First-principles data

Formula	Space group	Functional	Result
Ca5In2As	I4/mcm	r²SCAN	unsigned quadrupole coupling constant (QCC) of As 10.8 MHz; highest NQR transition frequency for As 5.42 MHz
SrNi2Rh intermetallic	Pmmn	r²SCAN	unsigned quadrupole coupling constant (QCC) of Ni 9.00 MHz; highest NQR transition frequency for Ni 4.56 MHz; electric field gradient (EFG) Vzz at rhodium nuclei -1.47 ×10²¹ V/m²; EFG asymmetry parameter η at the Rh site 0.87
Ca2ZnGa7	P-4m2	r²SCAN	unsigned quadrupole coupling constant (QCC) of Zn 12.1 MHz; highest NQR transition frequency for Zn 3.63 MHz
C18H14ClNO4	P-1	r2SCAN+rVV10	unsigned quadrupole coupling constant (QCC) of Cl 64.6 MHz; highest NQR transition frequency for Cl 32.3 MHz
InGa14Bi	Amm2	r²SCAN	unsigned quadrupole coupling constant (QCC) of Bi 61.4 MHz; highest NQR transition frequency for Bi 10.1 MHz